{"formula": "orthorhombic Li₃ClI₂ (100) surface", "sg": "Imm2", "case": "8.6 Å film", "xc": "HSE12s", "valence band maximum below the vacuum level [eV]": 7.3}